Computed values

r2SCAN+rVV10 gives ZnSi2O5 [P2/c] an EST (electron) of 0.25 eV, a self-trapped electron level depth of 2.32 eV and an energy level below the CBM of an electron self-trapped on Zn of 2.32 eV.
r2SCAN+rVV10 gives WO3 [Pnma] (remark: no self-trapped carrier was found) an EST (electron) of 0.00 eV.
DFT-r2SCAN predicts that monoclinic Li2ZrO3 [C2/c] has an EST (electron) of 0.36 eV and a self-trapped electron level depth of 1.68 eV.